Computed values

tetragonal As4BNSb4 (space group I-4)
functional: AM05
density of states within about 0.2 eV of the Fermi level: 0.060 states/eV per atom